DFT results

With r²SCAN, we obtain for the cesium potassium iron oxide CsKFe2O4 (I-4, #82) a formation enthalpy of -1.77 eV atom⁻¹.

With r2SCAN+rVV10, we obtain for sulvanite-type copper tantalum telluride(110) a surface semilocal ionization energy of 4.55 eV and a surface semilocal EA of 3.35 eV.